| formula | space group | functional | result |
|---|---|---|---|
| Tm2OS2 | P21/c | DFT (r2SCAN) | thulium phonon band centre 120 cm⁻¹; oxygen phonon band centre 435 cm⁻¹; sulfur phonon band centre 243 cm⁻¹ |
| Ca<sub>2</sub>Sr<sub>2</sub>As<sub>2</sub>O | I4/mmm | r2SCAN+rVV10 | strontium phonon band centre 108 cm⁻¹; calcium phonon band centre 205 cm⁻¹; arsenic phonon band centre 130 cm⁻¹; oxygen phonon band centre 343 cm⁻¹ |